VW4Si3 (I4/mcm) was studied in r2SCAN+SOC, where its volume of the unit cell equals 444.6 Å³ and its number of formula units Z equals 4.

SrMgPF (R-3m) was studied in r2SCAN, where its volume of the unit cell (hexagonal axes, 24 atoms) equals 495.1 Å³ and its volume per atom equals 20.63 Å³.

PbIn2Br4 (C2/m) was studied in r2SCAN+rVV10, where its volume of the unit cell equals 459.1 Å³ and its number of atoms in the cell equals 14.

Within PBEsol, Pb2ZrTiO6 (Amm2) is found to have a volume of the unit cell of 271.9 Å³ and a number of atoms in the cell of 20.

Within HSE06, Mg3GaN (Pm-3m) is found to have a volume of the unit cell of 77.77 Å³ and a number of formula units Z of 1.

Within HSE06, Lu2Se3 (R-3c) is found to have a volume of the unit cell (hexagonal axes, Z = 6) of 821.1 Å³ and a volume per atom of 27.37 Å³.

FeSb2 (Pnnm) was studied in PET-OMat-S (machine-learned potential), where its volume of the unit cell (Z = 2) equals 122.6 Å³.

La2YMgC (P4/mmm) was studied in r2SCAN, where its volume of the unit cell (Z = 1) equals 141.5 Å³ and its volume per atom equals 28.30 Å³.

Sr3AlO (Pm-3m) was studied in r2SCAN, where its volume of the unit cell (5 atoms) equals 138.1 Å³ and its volume per atom equals 27.62 Å³.

Within PET-OMat-S (machine-learned potential), Mn2PI (P3m1) (remark: not the ground state; doubtful: it relaxed to a cell whose proportions differ from the given one's by over 8%) is found to have a volume of the unit cell of 105.5 Å³, a number of atoms in the cell of 4 and a volume per atom of 26.38 Å³.

Within r2SCAN, V6WMo5 (Immm) is found to have a volume of the unit cell (Z = 2) of 343.4 Å³ and a volume per atom of 14.31 Å³.

MoTc2Si (Fm-3m) was studied in r2SCAN, where its volume of the unit cell equals 222.6 Å³, its number of formula units Z equals 4 and its volume per atom equals 13.91 Å³.

Al5Sb3Te3 (Pmm2) was studied in r2SCAN+rVV10, where its volume of the unit cell equals 336.5 Å³ and its number of atoms in the cell equals 11.

GdCo2Be2 (I4/mmm) was studied in r2SCAN, where its volume of the unit cell equals 135.0 Å³ and its number of atoms in the cell equals 10.

Within r2SCAN, Y4Fe4Co12B3C (P-6m2) is found to have a volume of the unit cell (Z = 1) of 299.5 Å³ and a volume per atom of 12.48 Å³.

Within r2SCAN+rVV10, K4Hg3O4 (P4/mmm) is found to have a volume of the unit cell (Z = 1) of 243.8 Å³.

Within r2SCAN, CsLiY2O4 (P63mc) is found to have a volume of the unit cell of 254.1 Å³ and a number of atoms in the cell of 16.

Within PBE, RuPdB2 (P-6m2) is found to have a volume of the unit cell of 42.48 Å³, a number of formula units Z of 1 and a volume per atom of 10.62 Å³.

K2Na2H4Se3S (Cm) was studied in PBE, where its volume of the unit cell equals 578.3 Å³ and its number of formula units Z equals 2.

Within rVV10, HgF2 (P3m1) is found to have a volume of the unit cell of 133.3 Å³, a number of formula units Z of 3 and a volume per atom of 14.81 Å³.

Ba2Sr2ZnAu (P-4m2) was studied in MACE-MPA-0 (machine-learned potential), where its volume of the unit cell (6 atoms) equals 255.4 Å³ and its volume per atom equals 42.57 Å³.

Within PBE, Si8C7Ge (Pm) is found to have a volume of the unit cell (16 atoms) of 184.4 Å³ and a volume per atom of 11.52 Å³.

Mg3ZnO4 (R-3m) was studied in PBE, where its volume of the unit cell (hexagonal axes) equals 238.3 Å³ and its number of atoms in the cell equals 24.

KInCl (P4/nmm) was studied in r2SCAN+rVV10, where its volume of the unit cell (Z = 2) equals 187.9 Å³.

BaAg2SiTe4 (I-42m) was studied in r2SCAN, where its volume of the unit cell equals 517.4 Å³ and its number of formula units Z equals 2.

LiHSe (R3m) was studied in PET-OMAD-S (machine-learned potential), where its volume of the unit cell (hexagonal axes) equals 132.9 Å³, its number of atoms in the cell equals 9 and its volume per atom equals 14.76 Å³.

Within r2SCAN, BaNi3Si2 (P63/mmc) is found to have a volume of the unit cell of 201.6 Å³ and a number of atoms in the cell of 12.

K4CrAsP2 (I4/m) was studied in r2SCAN+rVV10, where its volume of the unit cell (32 atoms) equals 872.3 Å³.

AuGa (I41/amd) was studied in PET-OMAD-S (machine-learned potential), where its volume of the unit cell (8 atoms) equals 133.6 Å³.

Within r2SCAN+rVV10, MgPtTe2 (Immm) is found to have a volume of the unit cell of 215.0 Å³ and a number of atoms in the cell of 8.

CaNi2GeSi (P4/nmm) was studied in HISS, where its volume of the unit cell equals 153.4 Å³ and its number of atoms in the cell equals 10.

Within PET-OMAD-S (machine-learned potential), Ta4WVC6 (P3m1) is found to have a volume of the unit cell (Z = 1) of 125.7 Å³.